Compound, Space group, Case, Theory, Remark, Result
As₄Ba₄Zr, P4₂/nmc, at 300 K, r²SCAN+rVV10, -, median free path (heat carriers) 30 nm; median speed (heat carriers) 1.7 km/s; median lifetime (heat carriers) 14 ps
B₃CSc₂, P6/mmm, -, r2SCAN meta-GGA, -, energy of formation -0.82 eV per atom
SrMnF6, R-3, "(0001) surface, ending in half a plane of Sr over 3 F", r²SCAN+U, -, outer atoms move out from slab middle (Sr) -1.61 Å
Si₂TiY₂, P4/mbm, -, r2SCAN meta-GGA, "metallic, and in good metals electrons carry most of the heat", bulk over shear modulus 1.36; longitudinal sound speed 6.44 km/s; transverse sound speed 3.93 km/s; mean sound speed 4.34 km/s; Debye temperature 466 K; minimum lattice thermal conductivity 1.0 W/(m K)
TbNi4Au, F-43m, -, r2SCAN meta-GGA, -, interband ε2 (3 eV) 8.7; interband ε2 (5 eV) 6.2
CuGa₂LiSe₄, I-42m, "+1% uniaxial strain along [100], other dimensions held", mBJ, -, calculated band gap 1.19 eV
CoLaO₆Se, P312, -, r²SCAN+U, -, mean on site force constant (La) 158 N/m; mean on site force constant (Co) 521 N/m; mean on site force constant (Se) 637 N/m; mean on site force constant (O) 249 N/m
amorphous Si3N4, -, "Be on Si's site, mean over sites", HSE06 hybrid DFT, this method missed its lab check in oxides; a learned potential made the glass, vertical level above valence band (charge -1 to -2) 2.33 eV; vertical level below conduction band (charge -1 to -2) 1.88 eV